Crystal	Symmetry	Method	Result
HfZr5GaBi2	No. 38	PET-OMAD-S (machine-learned potential)	unit cell volume 396.3 Å³; number of formula units Z 2
ZnSi3P2	No. 119	HSEsol	unit cell volume 229.4 Å³; number of atoms in the cell 12